Simulation summary

According to PBEsol+SOC, Cu2AgNi3O6 in C2/m (remark: another spin order may be lower) has a magnetic moment per formula unit of 2.68 μB.

At the r²SCAN+rVV10 level, CuAl2Se3Br in Cm shows a magnetic moment per formula unit of 0.00 μB.

According to r²SCAN, PtSnTe in No. 29 has a magnetic moment per formula unit of 0.00 μB.

According to r²SCAN, D022 TaAl3 in I4/mmm has a magnetic moment per formula unit of 0.00 μB.

According to GGA-PBEsol, MnIrBr6 in No. 148 has a magnetic moment per formula unit of 0.00 μB.

According to GGA-PBE, Re2B3 in No. 166 has a magnetic moment per formula unit of 0.00 μB.

At the GGA-PBEsol level, disodium molybdate in No. 12 shows a magnetic moment per formula unit of 0.00 μB.

At the r²SCAN+rVV10 level, Ta3Nb2Re in No. 65 shows a magnetic moment per formula unit of 0.00 μB.

At the r²SCAN-L level, TbOF in Cmme shows a magnetic moment per formula unit of 0.00 μB.

According to r²SCAN+rVV10, BiGeSe4 in No. 12 has a magnetic moment per formula unit of 0.00 μB.

At the r²SCAN+rVV10 level, RhW7Se16 in No. 38 shows a magnetic moment per formula unit of 0.00 μB.

At the RPBE level, ScNi5 in No. 191 shows a magnetic moment per formula unit of 1.64 μB.

At the r²SCAN+rVV10 level, Ta2OsPtSn2 in No. 122 shows a magnetic moment per formula unit of 0.00 μB.

At the r²SCAN level, BaCd5Zn2 in No. 71 shows a magnetic moment per formula unit of 0.00 μB.

According to r²SCAN, Sr2SbCl in No. 141 has a magnetic moment per formula unit of 0.00 μB.

According to r²SCAN, MnFeNi2 in No. 139 (remark: another spin order may be lower) has a magnetic moment per formula unit of 8.23 μB.